{"compound": "Cu₂CdSnSe₂S₂ (100)", "space_group": "C2", "method": "the study of adsorption in HSE06 (starting from r2SCAN+rVV10's structures)", "adsorption energy of O by HSE06 [eV]": 2.63, "adsorption energy of S by HSE06 [eV]": 1.30, "adsorption energy of O less that of S by HSE06 [eV]": 1.332}
{"compound": "InGeTe (0001)", "space_group": "R3̄m", "method": "the study of adsorption in HSE06 (starting from r2SCAN+rVV10's structures)", "adsorption energy of O by HSE06 [eV]": 2.65, "adsorption energy of S by HSE06 [eV]": 1.83, "adsorption energy of O less that of S by HSE06 [eV]": 0.83}
{"compound": "Ta₁₂TlGe₃C₆Se₆ (0001)", "space_group": "P6̄2m", "method": "the study of adsorption in HSE06 (starting from r2SCAN's structures)", "adsorption energy of O by HSE06 [eV]": 2.70}